Calculated properties

Task: estimate the r2SCAN+rVV10 result for ZnGa2SiS6 in P2, monoclinic.
Answer: magnetic moment 0.0 μB per atom

Task: estimate the DFT-r2SCAN result for Na4NpTa3N8 in R-3m.
Answer: magnetic moment 0.1 μB per atom

Q: What does DFT-r2SCAN give for Sc5Pt2Bi in I4/mcm, tetragonal?
A: The magnetic moment is 0.0 μB per atom.

Task: estimate the DFT-r2SCAN result for Sr5VSb4 in P-1.
Answer: magnetic moment 0.0 μB per atom

Q: What does DFT-PBEsol give for VPd2Au in Fmmm, orthorhombic?
A: The magnetic moment is 0.0 μB per atom.

Task: estimate the DFT-r2SCAN result for CaLaMg in I4mm, tetragonal.
Answer: magnetic moment 0.0 μB per atom

Q: What does DFT-r2SCAN give for Sr3HfSn12O16 in P1?
A: The magnetic moment is 0.0 μB per atom.

Task: estimate the PBEsol+SOC result for TaV2MoO6 in R3, rhombohedral (at 7.5 GPa) (remark: doubtful).
Answer: magnetic moment 0.3 μB per atom

Q: What does r2SCAN+U give for Rb2AuPuO6 in I4/mmm, tetragonal?
A: The magnetic moment is 0.0 μB per atom.

Q: What does DFT (LDA) give for Ni4N in Pm-3m, cubic (-2.4% biaxial strain in the (001) plane, other dimensions held)?
A: The magnetic moment is 0.2 μB per atom.

Q: What does DFT-r2SCAN give for In8SnO8 in Fm-3m?
A: The magnetic moment is 0.0 μB per atom.

Task: estimate the DFT-PBEsol result for Ta3FeCo7Sn in R3m, rhombohedral (at 3 GPa).
Answer: magnetic moment 0.4 μB per atom

Task: estimate the HISS result for Fe4Pt3Ni in C2/m, monoclinic.
Answer: magnetic moment 1.8 μB per atom

Q: What does DFT-HSE06 give for EuIr3B2 in P6/mmm?
A: The magnetic moment is 1.2 μB per atom.

Task: estimate the DFT-r2SCAN result for Cu3MoAsSe3 in I-43m, cubic.
Answer: magnetic moment 0.0 μB per atom

Task: estimate the r2SCAN+rVV10 result for Ge2Te in P63/mmc.
Answer: magnetic moment 0.0 μB per atom